DFT results

compound; theory; remark; p-type barrier height [eV]
Sb3Ru on amorphous HfSiO4; r2SCAN with HSE06 band edges; "a learned potential made the glass; doubtful"; 3.96